Computed values

According to evGW@r2SCAN, Al2GaIn3Sb6 in P-4m2 has a calculated min. direct gap of 1.057 eV.